Calculated properties

Within DFT-r2SCAN, the Y-Au compound Y$_3$Au [Pnma] is found to have a saturation magnetization of 0.049 T and a Fermi-level spin polarization of 10 %. Within r2SCAN+U, the thallium calcium plutonium bromide TlCaPuBr$_6$ [P$\bar{3}$1c] is found to have a saturation magnetization of 0.17 T. As measured, Fe3Co (phase not stated) has a saturation magnetisation of 2.504 T (298 K). Within DFT-r2SCAN, the Fe-Co compound Fe$_3$Co [P4/mmm] is found to have a saturation magnetization of 2.48 T and a Fermi-level spin polarization of -18 %. Within DFT-r2SCAN, the Ti-W-Cr compound TiW$_5$Cr$_6$ [Immm] is found to have a saturation magnetization of 0.11 T and a Fermi-level spin polarization of -34 %. the gadolinium nickel oxide GdNi$_7$O$_{12}$ [Im$\bar{3}$] was studied in r2SCAN+U, where its saturation magnetization equals 0.87 T and its Fermi-level spin polarization equals 100 %. NbW3(PO4)6 [P1] was studied in r2SCAN+U, where its saturation magnetization equals 0.12 T. Pa$_2$ClF$_8$ [C2/m] was studied in DFT-r2SCAN, where its saturation magnetization equals 0.052 T and its Fermi-level spin polarization equals 100 %. Within r2SCAN+U+rVV10, the cesium manganese tin bromide CsMn$_2$SnBr$_8$ [P$\bar{3}$] is found to have a saturation magnetization of 0.27 T. Within DFT-r2SCAN, ordered Ni$_3$Ga$_{0.2}$Al$_{0.8}$ [P4/mmm] is found to have a saturation magnetization of 0.24 T and a Fermi-level spin polarization of -60 %. the rubidium chromium titanium selenide RbCr$_4$TiSe$_8$ [C2/m] was studied in DFT-r2SCAN, where its saturation magnetization equals 0.49 T and its Fermi-level spin polarization equals 100 %. Within DFT-r2SCAN, the Ba-Sr-Ag compound Ba$_2$Sr$_6$Ag [Fm$\bar{3}$m] is found to have a saturation magnetization of 0.007 T and a Fermi-level spin polarization of 5 %. Within DFT-r2SCAN, Am$_2$(CO$_3$)$_2$(C$_2$O$_4$)·2H$_2$O [Amm2] is found to have a saturation magnetization of 0.46 T. Within r2SCAN+rVV10, the Y-Al-Bi compound Y$_5$Al$_2$Bi$_2$ [Cmce] is found to have a saturation magnetization of 0.042 T and a Fermi-level spin polarization of 37 %. Within r2SCAN+rVV10, La$_4$InSbN [Cmcm] is found to have a saturation magnetization of 0.037 T and a Fermi-level spin polarization of 15 %. the barium titanium iridium oxide Ba$_2$TiIrO$_6$ [Fm$\bar{3}$m] was studied in DFT-r2SCAN, where its saturation magnetization equals 0.091 T and its Fermi-level spin polarization equals -97 %. Li$_3$Cr$_2$(PO$_4$)$_2$F$_2$ [P$\bar{1}$] was studied in r2SCAN+U, where its saturation magnetization equals 0.45 T. Within DFT-r2SCAN, the lanthanum cobalt boride La$_3$Co$_7$B$_2$ [C2/m] is found to have a saturation magnetization of 0.24 T and a Fermi-level spin polarization of -26 %. Within r2SCAN+U, NiCr$_2$GeO$_6$ [R3] is found to have a saturation magnetization of 0.48 T. Within DFT-r2SCAN, the Ni-Ga-Al compound Ni$_8$Ga$_2$Al [Immm] is found to have a saturation magnetization of 0.18 T and a Fermi-level spin polarization of -56 %. the Rh-Pd-Pt compound Rh$_2$PdPt$_9$ [P4/mmm] was studied in DFT-r2SCAN, where its saturation magnetization equals 0.41 T and its Fermi-level spin polarization equals -18 %. Within DFT-r2SCAN, the Fe-Ni-Pt compound FeNi$_3$Pt$_2$ [Fmmm] is found to have a saturation magnetization of 0.95 T and a Fermi-level spin polarization of -72 %. the Co-Ga compound Co$_5$Ga [Cmmm] was studied in DFT-r2SCAN, where its saturation magnetization equals 1.55 T and its Fermi-level spin polarization equals -71 %. Within DFT-r2SCAN, the Ni-Pt compound Ni$_7$Pt$_3$ [Pmm2] is found to have a saturation magnetization of 0.63 T and a Fermi-level spin polarization of -66 %. Within DFT-r2SCAN, the Pt-Ni-In compound Pt$_2$NiIn [I4/mmm] is found to have a saturation magnetization of 0.19 T and a Fermi-level spin polarization of -47 %. Within DFT-r2SCAN, the barium strontium bismuth oxide Ba$_2$SrBiO$_6$ [P2$_1$/c] is found to have a saturation magnetization of 0.067 T and a Fermi-level spin polarization of -100 %. Within r2SCAN+U, the sodium silver chromium chloride NaAg$_2$CrCl$_6$ [P2$_1$/c] is found to have a saturation magnetization of 0.16 T. Within r2SCAN+U, the sodium uranium plutonium bromide Na$_2$UPuBr$_8$ [P2/m] is found to have a saturation magnetization of 0.22 T. Within DFT-r2SCAN, La2YRh4Sb3 [P-4m2] is found to have a saturation magnetization of 0.050 T and a Fermi-level spin polarization of 36 %. EuGa2O4 [Ama2] was studied in DFT-r2SCAN, where its saturation magnetization equals 0.80 T and its Fermi-level spin polarization equals 92 %. Within r2SCAN+U, Na$_6$Co(SO$_4$)$_4$·4H$_2$O [P$\bar{1}$] is found to have a saturation magnetization of 0.084 T. τ2-Cr$_3$Al$_9$Si was studied in DFT-r2SCAN, where its saturation magnetization equals 0.067 T and its Fermi-level spin polarization equals -15 %. Within DFT-r2SCAN, the Cr-Mn-Rh-Zn compound CrMnRhZn [F$\bar{4}$3m] is found to have a saturation magnetization of 0.045 T and a Fermi-level spin polarization of 52 %.